* FeTa2WO6F6 (R-3): r²SCAN+U+rVV10 volume of the conventional unit cell (hexagonal axes) 653.3 Å³, number of atoms in the cell 48, volume per atom 13.61 Å³
* Heusler LiPd2Ge (Fm-3m): r2SCAN meta-GGA volume of the conventional unit cell (16 atoms) 219.0 Å³, volume per atom 13.69 Å³
* In2NpBr4Cl2 (C2/m): r²SCAN+rVV10 cell volume V 582.8 Å³, number of atoms in the cell 18, volume per atom 32.38 Å³
* LaTiBN (P4/nmm): optPBE-vdW volume of the conventional unit cell 123.4 Å³, number of atoms in the cell 8, volume per atom 15.42 Å³